Computed values

Calculations on SrNiGe (P213) with DFT (r2SCAN) yield an average volume of strontium atoms by Bader partitioning of 19.9 Å3, an average volume of nickel atoms by Bader partitioning of 19.7 Å3 and an average volume of germanium atoms by Bader partitioning of 25.6 Å3.